First-principles data

| Compound | Symmetry | Functional | Volume of the conventional unit cell (20 atoms) [Å³] |
|---|---|---|---|
| CaMg2AsP | Cmmm | GAM | 444.1 |